{"formula": "Ni5Ga3–AlGaAs2 (001) interface", "xc": "r2SCAN with HSE06 band edges", "remark": "this method failed its lab check", "n-SBH [eV]": 0.97, "p-SBH [eV]": 0.77}